Simulation summary

Calculations on rhombohedral AsOYZn (R-3m, #166) (absolute temperature 300 K) with DFT-r2SCAN yield an a-axis lattice thermal conductivity of 6.2 W/m·K, a κ_L along b of 6.2 W/m·K and a lattice thermal conductivity along [001] of 3.9 W/m·K.